Q: What does GGA-PBEsol give for MgCaAsI (Pmm2, no. 25)?
A: The conventional cell volume (4 atoms) is 143.0 Å³.

Q: What does PBE0 give for Si2GeSn (Fmm2)?
A: The volume of the unit cell (16 atoms) is 404.0 Å³.

Task: estimate the r²SCAN result for 211 MAX phase AlNb2C.
Answer: unit cell volume 116.4 Å³ and number of atoms in the cell 8

Task: estimate the GAM result for In2B2PAs3 (Cm, no. 8).
Answer: cell volume (16 atoms) 324.6 Å³

Q: What does DFT-LDA give for Al2Ga3InP6 (P3m1, no. 156)?
A: The unit cell volume (Z = 1) is 247.5 Å³.

Task: estimate the r²SCAN result for MnCo2Ge (Fm-3m, no. 225).
Answer: unit cell volume (16 atoms) 183.7 Å³

Task: estimate the r²SCAN result for SnGaZnSb3 (Imm2, no. 44).
Answer: unit cell volume (Z = 2) 368.9 Å³

Q: What does r²SCAN give for WTbSrKO6 (F-43m, no. 216)?
A: The unit cell volume is 572.8 Å³ and the number of formula units Z is 4.